We ran r2SCAN+U+rVV10 on KMo2Br11 [P-1] and found that its energy above hull is 109 meV/atom and its density is 4.47 g/cm³. When C18H6Ca3O12 [#148] is calculated with r2SCAN+rVV10, the elastic constant (C15) is 1.6 GPa. We ran r2SCAN with the coupling to phonons on Al3GaZn3 [#148] (spin-orbit: if heavy) and found that its Sommerfeld coefficient γ in r2SCAN, with any correction for spin-orbit coupling is 8.50 mJ/(mol K²). When InSbSe3 [#36] is calculated with rVV10 (remark: without LO-TO splitting), the top optical phonon is 205 cm⁻¹. We ran r2SCAN on Ta2YN4 [#63] and found that its density is 10.30 g/cm³, its energy above competing phases is -86 meV/atom, its cohesive energy is 7.17 eV/atom and its states at Fermi level is 0.16 per eV per atom. When V_O in glassy Si40N40O20 (mean over sites) is calculated with r2SCAN (remark: the same calculation in HSE06 failed its lab check in oxides; a learned potential made the glass), the transition level above valence band (+1/0) is 0.19 eV. When Y2FeNi3Ge4 [P-4m2] is calculated with r2SCAN, the field gradient Vzz (Y) is 2.01 ×10²¹ V/m², the field gradient's asymmetry (Y) is 0.34, the field gradient Vzz (Fe) is -3.24 ×10²¹ V/m² and the field gradient's asymmetry (Fe) is 0.00. When ErAsTe [#62] is calculated with r2SCAN, the vibrational free energy (50 K) is 22 meV/atom, the vibrational free energy (100 K) is 17 meV/atom, the vibrational free energy (200 K) is -8 meV/atom, the vibrational free energy (298 K) is -44 meV/atom, the vibrational free energy (600 K) is -200 meV/atom and the vibrational free energy (1000 K) is -465 meV/atom. When the Se 3d core level of zinc-blende beryllium selenide (reference: 2H-NbSe2, in space group 194) is calculated with r2SCAN, the binding energy from the valence band top is 53.56 eV, the binding energy shift is 0.46 eV, the initial state part of the shift is -0.69 eV and the screening part of the shift is 1.15 eV. We ran r2SCAN on OsAcH5 [#63] and found that its nearest neighbours (Os–H) is 1.70 Å and its nearest neighbours (Ac–H) is 2.51 Å. When Pt3Rb2S4 [#69] (-3% biaxial strain in the (001) plane) is calculated with PBEsol (remark: without LO-TO splitting), the top optical phonon is 390 cm⁻¹. We ran r2SCAN with HSE06 band edges on H_i in Cd2GeP4 [#62] (in the growth that favours it most) and found that its formation energy with Fermi level at valence band top (charge +1) is 0.70 eV, its formation energy with Fermi level at valence band top (charge 0) is 1.89 eV and its formation energy with Fermi level at valence band top (charge -1) is 2.65 eV. We ran r2SCAN on amorphous Al75Si25 oxynitride with 11% N (remark: a learned potential made the glass) and found that its static dielectric constant is 7.548. We ran r2SCAN+rVV10 shifted to the HSE06 gap on NH4PH2Se2 [Cmme] and found that its refractive index at 589 nm (along a) is 1.85, its refractive index at 589 nm (along b) is 2.69 and its refractive index at 589 nm (along c) is 2.05. We ran r2SCAN+rVV10 on C10H8CaF4O6 [#15] and found that its electrons per atom (filled shells, F 2p) is 5.2 and its band centre from the valence band top (filled shells, F 2p) is -5.70 eV. We ran r2SCAN+rVV10 on BaPtS2 [Cmcm] and found that its bulk modulus is 47 GPa.